First-principles data

r²SCAN+U gives Sm2MnTiO6 (P21/c) a Weiss temperature neglecting the 4f magnetic moments of -15 K.